First-principles data

[r2SCAN+rVV10] beta-NiH: D_calc = 8.03 g/cc, crystal binding energy relative to isolated atoms = 3.65 eV atom⁻¹, density of states at the Fermi level = 0.37 per eV per atom
[r2SCAN+rVV10] BaAg2S2 (R-3m): D_calc = 5.58 g/cc, energy relative to competing phases = 122 meV per atom, crystal binding energy relative to isolated atoms = 3.88 eV atom⁻¹
[DFT (PBEsol)] Br1 N3 Rb2 (I4/mmm, tetragonal): D_calc = 3.37 g/cc
[DFT (PBE)] Br2 Ge1 La2 (P-3m1, trigonal): D_calc = 4.60 g/cc, crystal binding energy relative to isolated atoms = 4.53 eV atom⁻¹
[DFT (PBEsol)] Li8PtO6 (R-3): D_calc = 4.570 g/cc, mean NN distance = 1.915 Å, lattice constant a = 5.405 Å, cell parameter along the c axis = 14.93 Å, average distance from the Pt site to its 6 nearest neighbors = 2.058 Å; vs experimental value: a = 5.415, c = 15.014 Å (Li8SnO6 type)
[DFT (r2SCAN)] Al1 Au1 Mo1 (P4₁22, tetragonal): D_calc = 11.18 g/cc, crystal binding energy relative to isolated atoms = 4.26 eV atom⁻¹, density of states at the Fermi level = 0.48 per eV per atom
[DFT (PBE)] LuPO4 (Cmcm): D_calc = 5.57 g/cc, energy relative to competing phases = 68 meV per atom, crystal binding energy relative to isolated atoms = 6.25 eV atom⁻¹; vs experimental value: LuPO4 (I41/amd): density = 6.53 g/cm³
[DFT (r2SCAN)] Mg1 Si1 Sr1 (Pnma, orthorhombic): D_calc = 3.05 g/cc, energy relative to competing phases = 12 meV per atom, crystal binding energy relative to isolated atoms = 3.19 eV atom⁻¹
[r2SCAN+rVV10] Li1 Mg1 N1 (Pnma, orthorhombic): D_calc = 2.44 g/cc, energy relative to competing phases = -64 meV per atom, crystal binding energy relative to isolated atoms = 3.55 eV atom⁻¹; vs experimental value: Li1 Mg1 N1 (antifluorite type): density = 2.41 g/cm³
[DFT (r2SCAN)] Cu1 Lu1 Sn1 (P6₃mc, hexagonal): D_calc = 9.69 g/cc, energy relative to competing phases = 14 meV per atom, crystal binding energy relative to isolated atoms = 4.43 eV atom⁻¹, density of states at the Fermi level = 0.12 per eV per atom
[r2SCAN+rVV10] UTiPN (P4/nmm): D_calc = 8.62 g/cc, energy relative to competing phases = 271 meV per atom, crystal binding energy relative to isolated atoms = 6.20 eV atom⁻¹, density of states at the Fermi level = 0.74 per eV per atom
[r2SCAN+rVV10] Cs2 Se1 Te1 (Imm2, orthorhombic): D_calc = 3.74 g/cc, energy relative to competing phases = 74 meV per atom, crystal binding energy relative to isolated atoms = 2.76 eV atom⁻¹
[DFT (r2SCAN)] B4 Ti1 V1 (P6/mmm, hexagonal): D_calc = 4.84 g/cc, energy relative to competing phases = 4 meV per atom, crystal binding energy relative to isolated atoms = 6.63 eV atom⁻¹, density of states at the Fermi level = 0.31 per eV per atom
[DFT (r2SCAN)] Ba2 Mg1 Mo1 O6 (P-3m1, trigonal): D_calc = 5.99 g/cc, energy relative to competing phases = 24 meV per atom, crystal binding energy relative to isolated atoms = 5.71 eV atom⁻¹
[r2SCAN+D3] CaF₂·5H₂O (P1, triclinic): D_calc = 1.75 g/cc, energy relative to competing phases = 38 meV per atom
[DFT (r2SCAN)] Be2 F6 K1 Na1 (C2/c, monoclinic): D_calc = 2.64 g/cc, energy relative to competing phases = -2 meV per atom, crystal binding energy relative to isolated atoms = 4.84 eV atom⁻¹
[DFT (r2SCAN)] B2 Ba1 C2 Th1 (C2/m, monoclinic): D_calc = 6.31 g/cc, crystal binding energy relative to isolated atoms = 6.23 eV atom⁻¹, density of states at the Fermi level = 0.349 per eV per atom
[DFT (r2SCAN)] B2 MgHg: D_calc = 9.09 g/cc, energy relative to competing phases = -28 meV per atom, crystal binding energy relative to isolated atoms = 1.31 eV atom⁻¹, density of states at the Fermi level = 0.31 per eV per atom
[r2SCAN+rVV10] As2 Hf1 Zn1 (P3m1, trigonal): D_calc = 7.69 g/cc, crystal binding energy relative to isolated atoms = 4.24 eV atom⁻¹, density of states at the Fermi level = 0.102 per eV per atom
[DFT (r2SCAN)] Ba1 Pb1 Sr1 (Pnma, orthorhombic): D_calc = 5.64 g/cc, energy relative to competing phases = -21 meV per atom, crystal binding energy relative to isolated atoms = 2.97 eV atom⁻¹
[DFT (r2SCAN)] Lu1 O4 Sb1 (P2₁/c, monoclinic): D_calc = 8.22 g/cc, energy relative to competing phases = -65 meV per atom, crystal binding energy relative to isolated atoms = 5.64 eV atom⁻¹
[r2SCAN+rVV10] NaZr2AsTe2 (R-3m): D_calc = 5.95 g/cc, energy relative to competing phases = -46 meV per atom, crystal binding energy relative to isolated atoms = 4.77 eV atom⁻¹, density of states at the Fermi level = 0.30 per eV per atom
[DFT (r2SCAN)] Ag1 K2 O4 Ta1 (P4/mmm, tetragonal): D_calc = 5.60 g/cc, crystal binding energy relative to isolated atoms = 5.14 eV atom⁻¹
[r2SCAN+rVV10] Al1 C2 O3 (C2/m, monoclinic): D_calc = 2.51 g/cc, energy relative to competing phases = 380 meV per atom, crystal binding energy relative to isolated atoms = 6.16 eV atom⁻¹